Simulation summary

Calculations on Ga₂CaBr₄ (space group No. 12) with DFT-HSE06 yield a calculated minimum vertical gap between the valence and conduction bands of 2.87 eV and a calculated band-gap energy (incl. SOC) of 2.85 eV.

Calculations on Be₄GeTe₅ (space group No. 156) with DFT-HSE06 yield a calculated minimum vertical gap between the valence and conduction bands of 1.98 eV.